| Compound | Space group | System | Method | Remark | Result |
|---|---|---|---|---|---|
| Sc4BiSe3 | Fmmm, #69 | - | PBEsol | - | average volume per atom 21.4 Å³/atom |
| Ba6In2O | Fm-3m, #225 | - | r2SCAN | - | plasma energy 2.01 eV; square root of the mean-square Fermi velocity 2.36 ×10⁵ m/s; resistivity–mean free path product (ρλ) 30.8 ×10⁻¹⁶ Ω m²; degree of spin polarization of the current 37 % |
| Mg2VN3 | Cmc21 | interstitial Mg, in the growth that favours it most | r²SCAN with HSE06 band edges | further charges may be stable | formation energy (charge +2, Fermi level at VBM) -1.89 eV; formation energy (charge +1, Fermi level at VBM) 0.21 eV |
| PrNi4Cd | F-43m, #216 | - | r2SCAN | metallic, and in good metals electrons carry most of the heat | B/G ratio 2.44; P-wave velocity V_P 4.76 km s⁻¹; shear wave velocity 2.45 km s⁻¹; v_m 2.75 km s⁻¹; Debye characteristic temperature 332 K; κ_min 0.89 W/mK |
| Mg3Ga12Al | P4/mmm, #123 | - | r2SCAN | - | bulk resistivity times mean free path along the axis where the product is largest 10.3 ×10⁻¹⁶ Ω m² |
| Sc2Ti2N3 | C2/m, #12 | - | r2SCAN | - | theoretical density 4.50 g/cm³; decomposition energy ΔE_d (compound minus competing phases) 41 meV per atom; cohesive energy E_c 6.37 eV per atom; DOS at the Fermi level 0.38 per eV per atom |
| Ta2Se | P4/nmm, #129 | uniaxially strained by -2.4% along [110], zero transverse strain | r²SCAN+D3(BJ) | - | density of states N(E) averaged over approximately E_F ± 0.2 eV 0.599 states/eV per atom; elastic strain energy 10.73 meV per atom; uniaxial stress (tension positive) -7.749 GPa |
| PdSnSe2 | Pmn21, #31 | - | r2SCAN | - | volume-normalised absorption cross-section of a small spherical particle in water over 400–700 nm 13 μm²/μm³; volume-normalised absorption cross-section of a small spherical particle in water over 700–1350 nm 4.7 μm²/μm³ |